## monoclinic CsMnInCl<sub>4</sub> (cesium manganese indium chloride) (space group P2<sub>1</sub>/m, No. 11)
r2SCAN+U+rVV10 shifted to the HSE06 gap results
refractive index n for 589 nm light polarised at 7° to the c axis: 1.90
real part of the refractive index for E ∥ b at 589 nm: 1.91
refractive index n for 589 nm light polarised nearly normal to the b–c plane: 1.97

## cubic NiPd<sub>2</sub>Zn intermetallic (space group Fm-3m, No. 225)
HISS results
total magnetic moment per atom: 0.25 μB/atom

## Sr3CaHf4O12 (space group Pm), Li on Ca's site
HSE results
(-1/+1) charge transition level above the VBM: 0.85 eV
(-1/+1) charge transition level below the CBM: 5.05 eV

## Ag<sub>2</sub>SO<sub>4</sub>(001)/HfSe<sub>2</sub>(0001)
r2SCAN+rVV10 with HSE06 band edges results
VBM of the film relative to the substrate: -0.79 eV
CBM of the film relative to the substrate: 1.38 eV

## cubic GdFePd<sub>6</sub> intermetallic (space group Fm-3m, No. 225), (110) facet
r²SCAN results
surface formation energy: 1.53 J/m^2

## tetragonal Y<sub>2</sub>IrIn<sub>8</sub> intermetallic (space group P4/mmm, No. 123)
r²SCAN results
DOS at the Fermi level (SOC included): 0.37 per eV per atom

## Sr2AlNbO6 (space group Fm-3m), Co substituting for Al, 1 in 4
HSE results
calculated widest DOS gap near the Fermi level E<sub>F</sub>: 3.839 eV
calculated gap between the highest occupied and lowest unoccupied levels: 3.839 eV

## 3C-SrIrO<sub>3</sub>
r²SCAN results
O a-axis RMS displacement at 298 K: 0.103 angstrom
root-mean-square displacement of oxygen atoms along b at 298 K: 0.093 angstrom
root mean square atomic displacement (O, ∥ c, 298 K): 0.089 angstrom

## hexagonal Hf<sub>4</sub>AlC<sub>2</sub>Se (space group P-6m2, No. 187)
r²SCAN results
rigidity modulus: 120 GPa
Young's modulus E: 285 GPa
Poisson's coefficient ν: 0.19
crystal density: 10.8 g cm⁻³
K: 154 GPa
universal elastic anisotropy (A<sub>U</sub>): 0.01

## BeCdSn2As4 (space group I-4)
HSE06+SOC results
intrinsic electrical conductivity in the a direction divided by the relaxation time at 600 K: 0.0013 ×10¹⁸ per Ω m s
intrinsic electrical conductivity in the a direction divided by the relaxation time at 900 K: 0.035 ×10¹⁸ per Ω m s
σ<sub>c</sub>/τ (undoped, 600 K): 0.00090 ×10¹⁸ per Ω m s
σ<sub>c</sub>/τ (undoped, 900 K): 0.023 ×10¹⁸ per Ω m s

## hexagonal Al<sub>3</sub>NP<sub>2</sub> (space group P6<sub>3</sub>mc, No. 186), at 7.5 gigapascals
r²SCAN results
lowest zone-center optical phonon frequency (negative if imaginary): 56.92 cm-1

## Rb<sub>2</sub>Ni(SO<sub>4</sub>)<sub>2</sub>·6H<sub>2</sub>O Tutton salt
r2SCAN+U results
magnitude of e²qQ/h at the Ni site: 10.9 MHz
highest NQR transition frequency for Ni: 5.61 MHz
electric field gradient V<sub>zz</sub> at S: -0.63 ×10²¹ V/m²
(V<sub>xx</sub> − V<sub>yy</sub>)/V<sub>zz</sub> at the S site: 0.70
magnitude of e²qQ/h at the S site: 1.06 MHz
highest NQR transition frequency for S: 0.572 MHz